Computed values

## C9H6FNO3S in P-1
r2SCAN+rVV10 results
elastic stiffness C24: -1.5 GPa
elastic stiffness C25: -1.0 GPa
elastic stiffness C26: 1.4 GPa
elastic stiffness C34: 10.4 GPa
elastic stiffness C35: 5.4 GPa
elastic stiffness C36: 0.5 GPa

## NaH2PO4 in P21/c
r2SCAN meta-GGA results
elastic stiffness C44: 18.8 GPa
elastic stiffness C55: 22.9 GPa
elastic stiffness C66: 27.5 GPa
elastic stiffness C15: 6.4 GPa
elastic stiffness C25: -1.8 GPa
elastic stiffness C35: 8.2 GPa

## YMnF₅ in C2/c
r2SCAN+U results
elastic stiffness C11: 186 GPa
elastic stiffness C12: 39.6 GPa
elastic stiffness C13: 63.2 GPa
elastic stiffness C22: 136 GPa
elastic stiffness C23: 71.0 GPa
elastic stiffness C33: 126 GPa

## MgNi₂H₃ in Cmce
r2SCAN meta-GGA results
elastic stiffness C44: 74.9 GPa
elastic stiffness C55: 46.8 GPa
elastic stiffness C66: 71.4 GPa

## ScZnGa in P63/mmc
r2SCAN meta-GGA results
elastic stiffness C11: 205 GPa
elastic stiffness C12: 49.4 GPa
elastic stiffness C13: 53.0 GPa
elastic stiffness C33: 119 GPa
elastic stiffness C44: 72.6 GPa

## Cu2GeS3 in Imm2
r2SCAN meta-GGA results
elastic stiffness C11: 124 GPa
elastic stiffness C12: 41.2 GPa
elastic stiffness C13: 71.7 GPa
elastic stiffness C22: 147 GPa
elastic stiffness C23: 63.6 GPa
elastic stiffness C33: 111 GPa

## Zr2Nb4Al3C3 in C2/c
r2SCAN meta-GGA results
elastic stiffness C46: -0.1 GPa

## As2Te2S in P-1
r2SCAN+rVV10 results
elastic stiffness C45: -3.5 GPa
elastic stiffness C46: -2.4 GPa
elastic stiffness C56: 0.3 GPa

## tin(II) sulfide (SnS) in P1̄
r2SCAN+rVV10 results
elastic stiffness C24: 1.5 GPa
elastic stiffness C25: 3.2 GPa
elastic stiffness C26: 2.3 GPa
elastic stiffness C34: -0.4 GPa
elastic stiffness C35: 1.2 GPa
elastic stiffness C36: 1.2 GPa

## Na3AlS3 in P21/c
r2SCAN meta-GGA results
elastic stiffness C11: 48.9 GPa
elastic stiffness C12: 15.2 GPa
elastic stiffness C13: 22.5 GPa
elastic stiffness C22: 48.0 GPa
elastic stiffness C23: 22.7 GPa
elastic stiffness C33: 47.9 GPa

## wurtzite-derived Mg2SbN3 in Cmc21
r2SCAN meta-GGA results
elastic stiffness C44: 68.3 GPa
elastic stiffness C55: 66.0 GPa
elastic stiffness C66: 63.2 GPa

## La₂AgZn in Fm3̄m
r2SCAN meta-GGA results
elastic stiffness C11: 65.0 GPa
elastic stiffness C12: 45.4 GPa
elastic stiffness C44: 27.4 GPa

## calcium-ferrite-type CaGa₂O₄
r2SCAN meta-GGA results
elastic stiffness C44: 100 GPa
elastic stiffness C55: 106 GPa
elastic stiffness C66: 88.7 GPa

## Sr(BF4)F in C2/c
r2SCAN meta-GGA results
remark: elastically unstable
elastic stiffness C46: -1.2 GPa

## Mg2HgZnSe4 in I-42m
r2SCAN+rVV10 results
elastic stiffness C11: 70.1 GPa
elastic stiffness C12: 48.9 GPa
elastic stiffness C13: 47.6 GPa
elastic stiffness C33: 66.8 GPa
elastic stiffness C44: 25.9 GPa
elastic stiffness C66: 27.5 GPa

## NaZn₂(SO₃)₂(OH)·H₂O in P1̄
r2SCAN+rVV10 results
elastic stiffness C45: 2.3 GPa
elastic stiffness C46: 1.0 GPa
elastic stiffness C56: -7.0 GPa

## Ta₂Co₂GaSb in I4̄2d
r2SCAN meta-GGA results
elastic stiffness C11: 339 GPa
elastic stiffness C12: 114 GPa
elastic stiffness C13: 113 GPa
elastic stiffness C33: 336 GPa
elastic stiffness C44: 97.1 GPa
elastic stiffness C66: 98.7 GPa

## CsFe₂Se₃ in Cmcm
r2SCAN+rVV10 results
elastic stiffness C11: 31.6 GPa
elastic stiffness C12: 14.7 GPa
elastic stiffness C13: 17.5 GPa
elastic stiffness C22: 23.2 GPa
elastic stiffness C23: 7.7 GPa
elastic stiffness C33: 64.3 GPa

## Na5Ca2Al(PO4)4 in Cc
r2SCAN meta-GGA results
elastic stiffness C46: 3.2 GPa

## Mg₃Rh₂Pt in P3̄m1
r2SCAN meta-GGA results
elastic stiffness C11: 233 GPa
elastic stiffness C12: 88.0 GPa
elastic stiffness C13: 76.5 GPa
elastic stiffness C33: 245 GPa
elastic stiffness C44: 61.5 GPa
elastic stiffness C14: -15.9 GPa

## C₁₈H₂₄K₂O₈S₂ in P1̄
r2SCAN+rVV10 results
elastic stiffness C24: 5.4 GPa
elastic stiffness C25: 0.8 GPa
elastic stiffness C26: 0.6 GPa
elastic stiffness C34: 14.1 GPa
elastic stiffness C35: -0.9 GPa
elastic stiffness C36: 0.2 GPa

## Ti₂TaAl₅ in I4/mmm
r2SCAN meta-GGA results
elastic stiffness C11: 200 GPa
elastic stiffness C12: 106 GPa
elastic stiffness C13: 86.5 GPa
elastic stiffness C33: 217 GPa
elastic stiffness C44: 115 GPa
elastic stiffness C66: 97.4 GPa

## Na₂CdSn in P6₃/mmc
r2SCAN meta-GGA results
elastic stiffness C11: 74.6 GPa
elastic stiffness C12: 20.3 GPa
elastic stiffness C13: 6.8 GPa
elastic stiffness C33: 41.2 GPa
elastic stiffness C44: 14.4 GPa

## HfZr₂As₃ in Immm
r2SCAN meta-GGA results
elastic stiffness C44: 40.8 GPa
elastic stiffness C55: 137 GPa
elastic stiffness C66: 40.5 GPa